Simulation summary

C20H14N2 (space group No. 2), P = 2 GPa by rVV10 (remark: doubtful: the cell isn't fully relaxed) => hole mass (harmonic mean over directions) 2.573 m_e
80.2SiO2–19.8La2O3 glass (mol%) by r2SCAN+rVV10 (remark: a learned potential made the glass; this method failed its lab check; its conductivities tend to be low) => Allen-Feldman thermal conductivity (600 K) 0.762 W/(m K)
KPu2Cl7 (space group Cmmm) by r2SCAN+rVV10 => energy above hull 91 meV/atom, cohesive energy 4.15 eV/atom, density 4.02 g/cm³, formation energy with spin-orbit coupling -2.380 eV/atom
Ti5As3 (space group P63/mcm) by DFT (r2SCAN) => Curie Weiss temperature 112 K
Ba4PuRu3O12 (space group R-3m) by DFT (r2SCAN) => net moment 0.00 μB/atom
CaFe2Si2 (space group I4/mmm) by DFT (r2SCAN) => shear modulus 67 GPa, Young's modulus 162 GPa
GaMg2O6Sb (space group No. 146) by DFT (r2SCAN) (remark: without LO-TO splitting) => top optical phonon 718 cm-1
Sc2HfGa2 (space group P4/mbm) by DFT (r2SCAN) => bulk modulus 94 GPa
Ge2In3PdY3 (space group No. 189) by DFT (r2SCAN) => elastic constant (C11) 115 GPa, elastic constant (C12) 69.1 GPa, elastic constant (C13) 55.3 GPa, elastic constant (C33) 145 GPa, elastic constant (C44) 60.5 GPa
Hf2Si (space group No. 140) by DFT (r2SCAN) => bulk modulus 148 GPa
LaPdZn (space group Pnma), -1% uniaxial strain along [001] by hybrid DFT (HSE06) => density of states within about 0.4 eV of the Fermi level 0.526 states/eV per atom, energy relative to the unstrained cell 0.325 meV/atom, uniaxial stress, positive in tension -0.394 GPa
CFe2GeSiZr2 (space group No. 8) by DFT (r2SCAN) => nearest neighbours (Fe–C) 1.85 Å, nearest neighbours (Fe–Si) 2.31 Å, nearest neighbours (Fe–Ge) 2.38 Å, nearest neighbours (Zr–C) 2.41 Å